{"formula": "SeS2", "sg": "No. 5", "xc": "DFT-r2SCAN", "Kurtz–Perry effective second-harmonic generation coefficient dKP [pm/V]": 10.5, "maximum second-order NLO coefficient d for co-polarized fundamental and SH waves [pm/V]": 17.9, "Miller δ [pm/V]": 0.087}
{"formula": "PtGaTaO6 (platinum gallium tantalum oxide)", "sg": "No. 102", "xc": "DFT-r2SCAN", "Kurtz–Perry effective second-harmonic generation coefficient dKP [pm/V]": 6.83, "maximum second-order NLO coefficient d for co-polarized fundamental and SH waves [pm/V]": 8.06, "Miller δ [pm/V]": 0.053}
{"formula": "HgCd7Te8 (mercury cadmium telluride)", "sg": "No. 216", "xc": "DFT-r2SCAN", "Kurtz–Perry effective second-harmonic generation coefficient dKP [pm/V]": 86.0, "maximum second-order NLO coefficient d for co-polarized fundamental and SH waves [pm/V]": 118, "refractive index n": 2.849, "Miller δ [pm/V]": 0.238}
{"formula": "LiNdTi2O6", "sg": "Pmc21", "xc": "DFT-r2SCAN", "Kurtz–Perry effective second-harmonic generation coefficient dKP [pm/V]": 10.3, "maximum second-order NLO coefficient d for co-polarized fundamental and SH waves [pm/V]": 18.2, "Miller δ [pm/V]": 0.143}
{"formula": "Ba2MoO5 (barium molybdenum oxide)", "sg": "No. 33", "xc": "DFT-r2SCAN", "Kurtz–Perry effective second-harmonic generation coefficient dKP [pm/V]": 1.26, "maximum second-order NLO coefficient d for co-polarized fundamental and SH waves [pm/V]": 2.11, "Miller δ [pm/V]": 0.035}
{"formula": "Ag2SiTe3", "sg": "No. 36", "xc": "DFT-r2SCAN", "Kurtz–Perry effective second-harmonic generation coefficient dKP [pm/V]": 123, "maximum second-order NLO coefficient d for co-polarized fundamental and SH waves [pm/V]": 248, "Miller δ [pm/V]": 0.160}
{"formula": "As2S5", "sg": "No. 43", "xc": "DFT-r2SCAN", "Kurtz–Perry effective second-harmonic generation coefficient dKP [pm/V]": 6.68, "maximum second-order NLO coefficient d for co-polarized fundamental and SH waves [pm/V]": 11.9, "Miller δ [pm/V]": 0.079}
{"formula": "wurtzite-derived Zn3MoN4", "xc": "DFT-r2SCAN", "Kurtz–Perry effective second-harmonic generation coefficient dKP [pm/V]": 16.7, "maximum second-order NLO coefficient d for co-polarized fundamental and SH waves [pm/V]": 25.4, "Miller δ [pm/V]": 0.075}
{"formula": "Ta12MoO33 (tantalum molybdenum oxide)", "sg": "No. 5", "xc": "DFT-r2SCAN", "Kurtz–Perry effective second-harmonic generation coefficient dKP [pm/V]": 0.57, "maximum second-order NLO coefficient d for co-polarized fundamental and SH waves [pm/V]": 0.78, "Miller δ [pm/V]": 0.013}
{"formula": "SrTa2V2O11", "sg": "Cm", "xc": "DFT-r2SCAN", "Kurtz–Perry effective second-harmonic generation coefficient dKP [pm/V]": 2.13, "maximum second-order NLO coefficient d for co-polarized fundamental and SH waves [pm/V]": 4.18, "Miller δ [pm/V]": 0.067}
{"formula": "SiSe2", "sg": "I-42d", "xc": "DFT-r2SCAN", "Kurtz–Perry effective second-harmonic generation coefficient dKP [pm/V]": 19.9, "maximum second-order NLO coefficient d for co-polarized fundamental and SH waves [pm/V]": 27.2, "Miller δ [pm/V]": 0.162}
{"formula": "BaAg2GeS4", "sg": "No. 23", "xc": "DFT-r2SCAN", "Kurtz–Perry effective second-harmonic generation coefficient dKP [pm/V]": 8.37, "maximum second-order NLO coefficient d for co-polarized fundamental and SH waves [pm/V]": 11.4, "Miller δ [pm/V]": 0.072}
{"formula": "CaCu2F8", "sg": "I422", "xc": "DFT-r2SCAN", "Kurtz–Perry effective second-harmonic generation coefficient dKP [pm/V]": 0.00, "maximum second-order NLO coefficient d for co-polarized fundamental and SH waves [pm/V]": 0.00}
{"formula": "BaAu2SnSeS3", "sg": "No. 1", "xc": "DFT-r2SCAN", "Kurtz–Perry effective second-harmonic generation coefficient dKP [pm/V]": 13.0, "maximum second-order NLO coefficient d for co-polarized fundamental and SH waves [pm/V]": 24.3, "Miller δ [pm/V]": 0.075}
{"formula": "HoAgTe2 (holmium silver telluride)", "sg": "No. 113", "xc": "DFT-r2SCAN", "Kurtz–Perry effective second-harmonic generation coefficient dKP [pm/V]": 2.63, "maximum second-order NLO coefficient d for co-polarized fundamental and SH waves [pm/V]": 3.60, "Miller δ [pm/V]": 0.004}
{"formula": "Zr2TiNi4Sb4", "sg": "I-42m", "xc": "DFT-r2SCAN", "Kurtz–Perry effective second-harmonic generation coefficient dKP [pm/V]": 92.0, "maximum second-order NLO coefficient d for co-polarized fundamental and SH waves [pm/V]": 126, "Miller δ [pm/V]": 0.016}